First-principles data

crystal; space group; theory; result
trigonal As5 Ga6 N1; P3m1; PBEsol; cell volume (12 atoms) 249.4 Å³
rhombohedral Al1 Ga2 Sc1 Se6; R3; MACE-MPA-0 (machine-learned potential); "cell volume (hexagonal axes) 686.3 Å³; number of formula units Z 3"
Ru; Fm-3m; LDA; cell volume (4 atoms) 52.91 Å³
trigonal I1 K1 Ni1 O6; P312; PET-OMAD-S (machine-learned potential); "cell volume (9 atoms) 131.9 Å³; volume per atom 14.66 Å³"